DFT results

We ran r²SCAN on Ta4BSe5 in No. 12 and found that its calculated E_gap is 0.00 eV.
We ran HSE06 on C4H3KN2O2S in No. 13 and found that its calculated E_gap is 4.13 eV.
When Er2B2O5Cl2 in No. 55 is calculated with HSE06 (remark: 4f levels left out), the calculated E_gap is 6.62 eV.
When Ca3LaTe4 in No. 65 is calculated with r²SCAN+rVV10, the calculated E_gap is 0.00 eV.
When Cr4OF11 in No. 3 is calculated with r²SCAN+U, the calculated E_gap is 0.91 eV.
When SrCa2IrO5 in No. 71 is calculated with r²SCAN, the calculated E_gap is 0.21 eV.
When Nd5Al3Ti3O18 in No. 12 is calculated with HSE06 (remark: 4f levels left out), the calculated E_gap is 4.95 eV.
We ran r²SCAN+U+rVV10 on Ti7Br16 in No. 14 and found that its calculated E_gap is 0.44 eV.
When RbMgRhH6 in No. 216 is calculated with TPSSh, the calculated E_gap is 4.05 eV.
We ran HSEsol on TiPoO4 in No. 36 and found that its calculated E_gap is 4.15 eV.
When Cs3Mg2PuBr9 in No. 164 is calculated with HSE06, the calculated E_gap is 0.89 eV.
When KY(CO3)2 in C2/c is calculated with HSE06, the calculated E_gap is 6.19 eV.
When Yb2Te4O11 in No. 15 is calculated with HSE06, the calculated E_gap is 3.87 eV.
When CoAlB3O7(OH) in Fmm2 is calculated with r²SCAN, the calculated E_gap is 1.62 eV.
We ran r²SCAN+rVV10 on C7H11Cl4N2Sb in No. 15 and found that its calculated E_gap is 3.36 eV.
When Au3NbSe2Te2 in No. 35 (on the lattice of Ag3NbSe2Te2) is calculated with GW (G0W0@r²SCAN), the calculated E_gap is 1.21 eV.
We ran evGW@r²SCAN on C4H4O2 in No. 4 and found that its calculated E_gap is 7.99 eV.
When K3TeO4F in No. 215 is calculated with HSE06, the calculated E_gap is 5.08 eV.
When HfPdSi in Pnma is calculated with r²SCAN, the calculated E_gap is 0.00 eV.
We ran HSE06 on C6HOF5 in No. 14 and found that its calculated E_gap is 4.46 eV.
When ordered InP0.5As0.5 in No. 166 is calculated with HSE06, the calculated E_gap is 0.90 eV.
When ordered Mg0.75Zn0.25O in No. 187 (+1% uniaxial strain along [11-20]) is calculated with r²SCANh, the calculated E_gap is 3.87 eV.
We ran HSE06 on CsRe3Se4Br2 in No. 14 and found that its calculated E_gap is 2.13 eV.
When HfTi6Sn in No. 38 is calculated with r²SCAN, the calculated E_gap is 0.00 eV.